{"formula": "L12 Pd3Sn", "sg": "Pm-3m", "xc": "DFT (r2SCAN)", "net moment [μB/formula unit]": 0.00}
{"formula": "Cd2Mn5Fe2S10", "sg": "P1, no. 1", "xc": "r2SCAN+rVV10", "magnetic moment [μB/formula unit]": 15.00}
{"formula": "BiSbSe3", "sg": "Pnma", "xc": "HSE06+D3", "net magnetic moment [μB per formula unit]": 0.00}
{"formula": "Ba5Nb3O11", "sg": "P4/mmm, no. 123", "xc": "DFT (r2SCAN)", "remark": "the magnetic order is undecided", "total magnetic moment per formula unit [μB]": 0.28}
{"formula": "L12 FePd3", "xc": "TPSS", "total spin moment per formula unit [μB]": 4.35}
{"formula": "Ca4HfAs4", "sg": "P212121", "xc": "r2SCAN+rVV10", "total spin moment [μB/formula unit]": 0.00}
{"formula": "W2Ru7Co", "sg": "P3m1", "xc": "BLYP", "magnetic moment per formula unit [μB]": 0.44}
{"formula": "Dy3TeSe2", "sg": "Immm", "xc": "r2SCAN+rVV10", "remark": "4f moments left out", "magnetic moment [μB per formula unit]": 0.00}
{"formula": "Fe2NiAlC", "sg": "P4/mmm", "xc": "DFT (LDA)", "remark": "another spin order may be lower", "total magnetic moment per formula unit [μB]": 1.32}
{"formula": "UPS", "sg": "P4/nmm, no. 129", "xc": "HISS", "net moment [μB/formula unit]": 2.02}
{"formula": "ScCo2Pb", "sg": "Fm-3m, no. 225", "xc": "hybrid DFT (HSE06)", "remark": "another spin order may be lower", "total spin moment per formula unit [μB]": 3.15}
{"formula": "cubic Mn3Ga", "sg": "Fm-3m", "xc": "hybrid DFT (HSE06)", "net magnetic moment [μB per formula unit]": 4.03}